compound; symmetry; functional; result
BaIrGeBi; No. 129; r2SCAN+rVV10; "unscreened intraband plasma energy 5.34 eV; smallest eigenvalue of the unscreened plasma frequency tensor 0.67 eV; lowest plasmon frequency 11.67 eV; Q_LSP (−ε′/ε″) at 633 nm 0.37; solar absorptance αs (opaque) 44 %; visible light transmittance of a 10 nm film 38 %"
CaAu2P; Cm; r2SCAN; "unscreened intraband plasma energy 3.48 eV; smallest eigenvalue of the unscreened plasma frequency tensor 2.69 eV; lowest plasmon frequency 11.64 eV; solar absorptance αs (opaque) 61 %; visible light transmittance of a 10 nm film 49 %; spectral width of the hyperbolic regime 0.07 eV"
Ca2CuGe3; Fmmm; r2SCAN; "unscreened intraband plasma energy 2.06 eV; smallest eigenvalue of the unscreened plasma frequency tensor 1.61 eV; lowest plasmon frequency 14.00 eV; solar absorptance αs (opaque) 56 %; visible light transmittance of a 10 nm film 20 %; spectral width of the hyperbolic regime 0.00 eV"
Fe2In2O7; No. 227; r2SCAN+U; "unscreened intraband plasma energy 2.17 eV; solar absorptance αs (opaque) 73 %; visible light transmittance of a 10 nm film 66 %; interband ε2 averaged over 800–2500 nm 6.4"
Hf2NbSn; No. 123; r2SCAN; "unscreened intraband plasma energy 4.21 eV; lowest plasmon frequency 17.37 eV; solar absorptance αs (opaque) 43 %; visible light transmittance of a 10 nm film 21 %; spectral width of the hyperbolic regime 0.00 eV; interband ε2 averaged over 800–2500 nm 33"
Zr6Zn5Ga; No. 71; r2SCAN; "unscreened intraband plasma energy 2.99 eV; lowest plasmon frequency 15.24 eV; solar absorptance αs (opaque) 45 %; visible light transmittance of a 10 nm film 17 %; spectral width of the hyperbolic regime 0.00 eV; interband ε2 averaged over 800–2500 nm 26"
La9Co2In3; P-3m1; r2SCAN; "unscreened intraband plasma energy 2.21 eV; lowest plasmon frequency 10.61 eV; Q_LSP (−ε′/ε″) at 633 nm 0.05; solar absorptance αs (opaque) 42 %; visible light transmittance of a 10 nm film 25 %; spectral width of the hyperbolic regime 0.00 eV"
Zr5Ru4Ir; No. 123; r2SCAN; "unscreened intraband plasma energy 4.33 eV; smallest eigenvalue of the unscreened plasma frequency tensor 4.06 eV; lowest plasmon frequency 11.76 eV; solar absorptance αs (opaque) 44 %; visible light transmittance of a 10 nm film 25 %; spectral width of the hyperbolic regime 0.00 eV"
Pd5PbP; P4/mmm; r2SCAN; "unscreened intraband plasma energy 4.40 eV; smallest eigenvalue of the unscreened plasma frequency tensor 4.30 eV; Q_LSP (−ε′/ε″) at 633 nm 0.20; solar absorptance αs (opaque) 40 %; visible light transmittance of a 10 nm film 21 %; spectral width of the hyperbolic regime 0.00 eV"
Sc5Ni4In; No. 123; r2SCAN; "unscreened intraband plasma energy 5.07 eV; smallest eigenvalue of the unscreened plasma frequency tensor 3.45 eV; lowest plasmon frequency 13.20 eV; solar absorptance αs (opaque) 43 %; visible light transmittance of a 10 nm film 41 %; spectral width of the hyperbolic regime 0.00 eV"
D023 TiAl3; No. 139; r2SCAN; "unscreened intraband plasma energy 3.94 eV; smallest eigenvalue of the unscreened plasma frequency tensor 3.13 eV; lowest plasmon frequency 16.67 eV; solar absorptance αs (opaque) 44 %; visible light transmittance of a 10 nm film 16 %; spectral width of the hyperbolic regime 0.00 eV"
Hf2Mn3Ni; No. 166; r2SCAN; "unscreened intraband plasma energy 3.52 eV; smallest eigenvalue of the unscreened plasma frequency tensor 3.35 eV; lowest plasmon frequency 18.44 eV; solar absorptance αs (opaque) 42 %; visible light transmittance of a 10 nm film 19 %; spectral width of the hyperbolic regime 0.00 eV"
ZrNbO4; I41md; r2SCAN; "unscreened intraband plasma energy 1.53 eV; smallest eigenvalue of the unscreened plasma frequency tensor 1.44 eV; lowest plasmon frequency 14.44 eV; solar absorptance αs (opaque) 73 %; visible light transmittance of a 10 nm film 87 %; spectral width of the hyperbolic regime 0.00 eV"
Pd3AuB; Amm2; r2SCAN; "unscreened intraband plasma energy 5.99 eV; smallest eigenvalue of the unscreened plasma frequency tensor 5.88 eV; lowest plasmon frequency 21.51 eV; Q_LSP (−ε′/ε″) at 633 nm 0.33; solar absorptance αs (opaque) 38 %; visible light transmittance of a 10 nm film 33 %"
ScWB4; No. 71; r2SCAN; "unscreened intraband plasma energy 6.08 eV; smallest eigenvalue of the unscreened plasma frequency tensor 5.02 eV; lowest plasmon frequency 23.65 eV; solar absorptance αs (opaque) 40 %; visible light transmittance of a 10 nm film 24 %; spectral width of the hyperbolic regime 0.00 eV"
ZrNiZn4; No. 51; r2SCAN; "unscreened intraband plasma energy 3.73 eV; smallest eigenvalue of the unscreened plasma frequency tensor 2.98 eV; lowest plasmon frequency 14.17 eV; Q_LSP (−ε′/ε″) at 633 nm 0.03; solar absorptance αs (opaque) 42 %; visible light transmittance of a 10 nm film 23 %"
Hf3Co2Rh; P4/mmm; r2SCAN; "unscreened intraband plasma energy 4.38 eV; smallest eigenvalue of the unscreened plasma frequency tensor 3.00 eV; lowest plasmon frequency 15.71 eV; solar absorptance αs (opaque) 48 %; visible light transmittance of a 10 nm film 31 %; spectral width of the hyperbolic regime 0.00 eV"
MgZn; No. 51; r2SCAN; "unscreened intraband plasma energy 7.52 eV; smallest eigenvalue of the unscreened plasma frequency tensor 6.78 eV; lowest plasmon frequency 12.11 eV; Q_LSP (−ε′/ε″) at 633 nm 1.5; solar absorptance αs (opaque) 18 %; visible light transmittance of a 10 nm film 15 %"
MgTiRhPd; F-43m; r2SCAN; "unscreened intraband plasma energy 4.67 eV; lowest plasmon frequency 11.50 eV; solar absorptance αs (opaque) 44 %; visible light transmittance of a 10 nm film 27 %; interband ε2 averaged over 800–2500 nm 32"
Hf3C2O; No. 12; r2SCAN; "unscreened intraband plasma energy 4.60 eV; smallest eigenvalue of the unscreened plasma frequency tensor 3.88 eV; lowest plasmon frequency 20.21 eV; Q_LSP (−ε′/ε″) at 633 nm 0.61; solar absorptance αs (opaque) 41 %; visible light transmittance of a 10 nm film 55 %"
Ti3WMn2; No. 123; r2SCAN; "unscreened intraband plasma energy 3.75 eV; smallest eigenvalue of the unscreened plasma frequency tensor 1.58 eV; lowest plasmon frequency 14.62 eV; solar absorptance αs (opaque) 41 %; visible light transmittance of a 10 nm film 26 %; spectral width of the hyperbolic regime 0.00 eV"
YScIrAg; No. 216; r2SCAN; "unscreened intraband plasma energy 4.86 eV; lowest plasmon frequency 12.51 eV; Q_LSP (−ε′/ε″) at 633 nm 0.05; solar absorptance αs (opaque) 44 %; visible light transmittance of a 10 nm film 38 %; interband ε2 averaged over 800–2500 nm 27"
ZrTiFe2; P4/mmm; r2SCAN; "unscreened intraband plasma energy 5.51 eV; lowest plasmon frequency 15.39 eV; solar absorptance αs (opaque) 42 %; visible light transmittance of a 10 nm film 23 %; spectral width of the hyperbolic regime 0.00 eV; interband ε2 averaged over 800–2500 nm 23"
PaOsSn; No. 189; r2SCAN; "unscreened intraband plasma energy 1.87 eV; smallest eigenvalue of the unscreened plasma frequency tensor 1.47 eV; lowest plasmon frequency 16.41 eV; solar absorptance αs (opaque) 47 %; visible light transmittance of a 10 nm film 17 %; spectral width of the hyperbolic regime 0.00 eV"
Ru5CuGa6; No. 71; r2SCAN; "unscreened intraband plasma energy 4.05 eV; smallest eigenvalue of the unscreened plasma frequency tensor 3.16 eV; lowest plasmon frequency 19.73 eV; solar absorptance αs (opaque) 46 %; visible light transmittance of a 10 nm film 28 %; spectral width of the hyperbolic regime 0.00 eV"
Sc3SiC; No. 127; r2SCAN; "unscreened intraband plasma energy 2.98 eV; smallest eigenvalue of the unscreened plasma frequency tensor 2.91 eV; lowest plasmon frequency 15.53 eV; solar absorptance αs (opaque) 55 %; visible light transmittance of a 10 nm film 29 %; spectral width of the hyperbolic regime 0.00 eV"
perovskite CaNbO3; -; r2SCAN; "unscreened intraband plasma energy 4.05 eV; smallest eigenvalue of the unscreened plasma frequency tensor 3.87 eV; lowest plasmon frequency 2.09 eV; transparency bandwidth above the plasmon resonance 2.73 eV; Q_LSP (−ε′/ε″) at 633 nm 1.0; solar absorptance αs (opaque) 48 %"
HfTiNb14; Cmmm; r2SCAN; "unscreened intraband plasma energy 6.21 eV; smallest eigenvalue of the unscreened plasma frequency tensor 5.30 eV; lowest plasmon frequency 10.40 eV; Q_LSP (−ε′/ε″) at 633 nm 0.33; solar absorptance αs (opaque) 30 %; visible light transmittance of a 10 nm film 26 %"
V4Cr3Fe; No. 123; r2SCAN; "unscreened intraband plasma energy 4.85 eV; smallest eigenvalue of the unscreened plasma frequency tensor 4.74 eV; lowest plasmon frequency 10.40 eV; solar absorptance αs (opaque) 42 %; visible light transmittance of a 10 nm film 16 %; spectral width of the hyperbolic regime 0.00 eV"
LaPd4Zn8; No. 139; r2SCAN; "unscreened intraband plasma energy 4.86 eV; smallest eigenvalue of the unscreened plasma frequency tensor 3.39 eV; lowest plasmon frequency 12.16 eV; Q_LSP (−ε′/ε″) at 633 nm 0.86; solar absorptance αs (opaque) 30 %; visible light transmittance of a 10 nm film 35 %"
V5Ru6Rh; No. 71; r2SCAN; "unscreened intraband plasma energy 3.18 eV; smallest eigenvalue of the unscreened plasma frequency tensor 2.83 eV; lowest plasmon frequency 10.92 eV; solar absorptance αs (opaque) 34 %; visible light transmittance of a 10 nm film 7 %; spectral width of the hyperbolic regime 0.00 eV"
BaRhIn5; No. 123; r2SCAN; "unscreened intraband plasma energy 4.69 eV; smallest eigenvalue of the unscreened plasma frequency tensor 4.18 eV; lowest plasmon frequency 11.27 eV; Q_LSP (−ε′/ε″) at 633 nm 0.62; solar absorptance αs (opaque) 34 %; visible light transmittance of a 10 nm film 26 %"